First-principles data

When Sr2YBiO6 (space group C2/m) is calculated with DFT-LDA, the unit cell volume (Z = 2) is 289.2 Å³.
When intermetallic La2Co2Ga (space group Immm) is calculated with r²SCAN, the unit cell volume (10 atoms) is 209.1 Å³.
We ran DFT-LDA on intermetallic Hf2Ga (space group I4/mcm) and found that its unit cell volume (Z = 4) is 224.0 Å³.
When Cd2Au2I5Br (space group F222) is calculated with GGA-PBE, the unit cell volume (80 atoms) is 10900 Å³ and the volume per atom is 136.3 Å³.
When GeTi2O6 (space group C2) is calculated with GGA-PBEsol, the unit cell volume is 300.3 Å³ and the number of atoms in the cell is 18.
We ran r²SCAN on the mercury cadmium telluride HgCd3Te4 (space group Cm) and found that its unit cell volume (16 atoms) is 565.4 Å³.
When intermetallic BaAg2In (space group R-3m) is calculated with r²SCAN, the unit cell volume (hexagonal axes) is 347.0 Å³ and the number of formula units Z is 3.
When intermetallic Y2MgIn (space group Fm-3m) is calculated with r²SCAN, the unit cell volume (16 atoms) is 425.3 Å³ and the volume per atom is 26.58 Å³.
When SiSn (space group Fm-3m) is calculated with WC, the unit cell volume is 174.2 Å³ and the number of formula units Z is 4.
We ran r²SCAN on the sodium tantalum oxide NaTaO3 (space group R-3) and found that its unit cell volume (hexagonal axes, 30 atoms) is 384.6 Å³.
We ran HSE on the sodium copper carbide NaCuC2 (space group P4/mmm) and found that its unit cell volume (Z = 1) is 70.85 Å³.
We ran r²SCAN on intermetallic Mn2Fe3Pt3 (space group R-3m) (remark: not the ground state) and found that its unit cell volume (hexagonal axes, 24 atoms) is 339.0 Å³.
When CsClF2 (space group R-3m) is calculated with GGA-PBEsol, the unit cell volume (hexagonal axes) is 352.4 Å³ and the number of atoms in the cell is 12.
When the titanium silicide TiSi (space group Cmmm) is calculated with PET-MAD-S 1.6 (machine-learned potential), the unit cell volume is 58.08 Å³ and the number of atoms in the cell is 4.
We ran GGA-PBEsol on the calcium magnesium phosphide CaMgP (space group I4/mmm) and found that its unit cell volume (12 atoms) is 249.0 Å³ and its volume per atom is 20.75 Å³.
We ran MACE-MPA-0+D3(BJ) (machine-learned potential) on the cadmium zinc oxide CdZnO2 (space group Pmc21) and found that its unit cell volume is 113.6 Å³ and its number of atoms in the cell is 8.